DFT results

PBEsol+SOC predicts that Mn2GeBr6 (P-31m) (P-31m order with 33% unlike pairs) (remark: doubtful: it includes the strain energy of another functional's geometry) has an E − E(P-31m order, 67% unlike pairs) of 4.461 meV atom⁻¹.